First-principles data

- monoclinic ordered Cs0.25Rb0.25K0.5Cl (space group No. 10): WC minimum optical phonon frequency ω_min at the Γ point (imaginary modes negative) 46.96 cm-1
- triclinic ordered Al0.5In0.5GaS2Se (space group No. 1): HSE06 hybrid DFT minimum optical phonon frequency ω_min at the Γ point (imaginary modes negative) 45.03 cm-1
- hexagonal Mg3Y3IrPt2 (space group No. 189): MACE-MPA-0 (machine-learned potential) minimum optical phonon frequency ω_min at the Γ point (imaginary modes negative) 67.62 cm-1
- monoclinic CaWO4 (calcium tungstate) (space group No. 13), -0.8% biaxial strain parallel to (100): DFT (PBEsol) minimum optical phonon frequency ω_min at the Γ point (imaginary modes negative) 78.25 cm-1, ⟨ε_∞⟩ 4.244, static refractive index n(0) averaged over directions 2.060 [experimental value: unstrained CaWO4 (scheelite, I41/a): electronic permittivity = 3.65 (in the basal plane); unstrained CaWO4 (tetragonal, I41/a): refractive index = 1.92 (anisotropic)]
- triclinic WMo2 (space group No. 2), (010)-plane biaxial strain: +3%, cell clamped out of plane: DFT (PBEsol) minimum optical phonon frequency ω_min at the Γ point (imaginary modes negative) 110.1 cm-1
- tetragonal Y4Al2O (space group No. 139): HSE06 hybrid DFT minimum optical phonon frequency ω_min at the Γ point (imaginary modes negative) 72.06 cm-1
- tetragonal TlPO4 (thallium(III) phosphate) (space group No. 82): SevenNet-0 (machine-learned potential) (remark: doubtful: it relaxed to a cell whose proportions differ from the given one's by over 8%) minimum optical phonon frequency ω_min at the Γ point (imaginary modes negative) 86.35 cm-1
- tetragonal NiRh2 (space group No. 139): PET-OMat-S (machine-learned potential) minimum optical phonon frequency ω_min at the Γ point (imaginary modes negative) 152.9 cm-1
- tetragonal Ga2NAs (space group No. 115): SevenNet-l3i5+D3(BJ) (machine-learned potential) (remark: doubtful: it relaxed to a cell whose proportions differ from the given one's by over 8%) minimum optical phonon frequency ω_min at the Γ point (imaginary modes negative) 60.57 cm-1
- orthorhombic BeMg3Se2Te2 (space group No. 25): SevenNet-l3i5 (machine-learned potential) minimum optical phonon frequency ω_min at the Γ point (imaginary modes negative) 45.46 cm-1
- monoclinic Y2Ge2O7 (yttrium pyrogermanate) (space group No. 12), (001)-plane biaxial strain: +2%, cell clamped out of plane: PBEsol+SOC minimum optical phonon frequency ω_min at the Γ point (imaginary modes negative) 24.10 cm-1
- S (space group P3221), +0.75% uniaxial strain along [0001]: PET-OMat-S+D3(BJ) (machine-learned potential) minimum optical phonon frequency ω_min at the Γ point (imaginary modes negative) 35.96 cm-1
- orthorhombic ordered In0.5Ga0.5BAs2 (space group No. 38), at the lattice parameters of InGaB2P4: DFT (PBEsol) minimum optical phonon frequency ω_min at the Γ point (imaginary modes negative) -34.24 cm-1
- MoNi2Al3 (space group P4/mmm): DFT (PBEsol) minimum optical phonon frequency ω_min at the Γ point (imaginary modes negative) 112.7 cm-1
- rhombohedral Na4ZnAs2 (space group No. 166), -1.6% biaxial strain parallel to (0001): r2SCAN meta-GGA minimum optical phonon frequency ω_min at the Γ point (imaginary modes negative) 41.68 cm-1
- orthorhombic ordered Sc0.5In0.5N (space group No. 59): DFT (PBEsol) minimum optical phonon frequency ω_min at the Γ point (imaginary modes negative) 112.7 cm-1, ⟨ε_∞⟩ 9.273, orientation-averaged phonon thermal conductivity at 300 K 11.54 W/(m·K), average κ_L at 300 K (isotopically pure) 11.54 W/(m·K), static refractive index n(0) averaged over directions 3.045
- rhombohedral CdZn6Te7 (space group No. 160): DFT (PBEsol) minimum optical phonon frequency ω_min at the Γ point (imaginary modes negative) 21.27 cm-1
- rhombohedral Ag2TeI6 (space group No. 148): PET-MAD-S 1.6+D3(BJ) (machine-learned potential) minimum optical phonon frequency ω_min at the Γ point (imaginary modes negative) 28.75 cm-1
- monoclinic K4HCl2Br (space group No. 10): DFT (PBEsol) minimum optical phonon frequency ω_min at the Γ point (imaginary modes negative) 49.03 cm-1, ⟨ε_∞⟩ 2.542, static refractive index n(0) averaged over directions 1.594
- cubic ScCdNi4 (space group No. 216): r2SCAN meta-GGA minimum optical phonon frequency ω_min at the Γ point (imaginary modes negative) 135.2 cm-1
- hexagonal CuCNTe (space group No. 186): PBEsol+D3 minimum optical phonon frequency ω_min at the Γ point (imaginary modes negative) 11.89 cm-1
- rhombohedral PbSnS2 (space group No. 166): r2SCAN meta-GGA minimum optical phonon frequency ω_min at the Γ point (imaginary modes negative) -51.08 cm-1
- rhombohedral MgCdPt3Si (space group No. 160): PET-OMAD-S (machine-learned potential) minimum optical phonon frequency ω_min at the Γ point (imaginary modes negative) -40.88 cm-1
- cubic Ir4N (space group No. 221): SevenNet-l3i5 (machine-learned potential) minimum optical phonon frequency ω_min at the Γ point (imaginary modes negative) -57.83 cm-1
- hexagonal Ni3In2Sn (space group No. 191): DFT (PBEsol) minimum optical phonon frequency ω_min at the Γ point (imaginary modes negative) 85.53 cm-1
- hexagonal YCu2Al3 (space group No. 191), +1.5% shear, axes [0001] and [11-20]: DFT (PBEsol) minimum optical phonon frequency ω_min at the Γ point (imaginary modes negative) 122.8 cm-1
- orthorhombic Ga3AlBi3N (space group No. 25): r2SCAN meta-GGA minimum optical phonon frequency ω_min at the Γ point (imaginary modes negative) -63.77 cm-1
- orthorhombic IrNiCu2Al4 (space group No. 47): DFT (PBEsol) minimum optical phonon frequency ω_min at the Γ point (imaginary modes negative) 68.73 cm-1
- thortveitite-type cadmium pyrovanadate: PET-OMAD-S (machine-learned potential) minimum optical phonon frequency ω_min at the Γ point (imaginary modes negative) 78.29 cm-1
- tetragonal Cu2CrS4 (space group No. 111), -2% biaxial strain parallel to (001): rVV10 minimum optical phonon frequency ω_min at the Γ point (imaginary modes negative) 90.21 cm-1
- Ga3PAsSb (space group C2221): r2SCAN meta-GGA minimum optical phonon frequency ω_min at the Γ point (imaginary modes negative) 69.09 cm-1, orientation-averaged phonon thermal conductivity at 300 K 22.95 W/(m·K), average κ_L at 300 K (isotopically pure) 23.50 W/(m·K)
- chalcopyrite silver indium telluride, at a pressure of 2 GPa: PET-MAD-S 1.6 (machine-learned potential) minimum optical phonon frequency ω_min at the Γ point (imaginary modes negative) 12.71 cm-1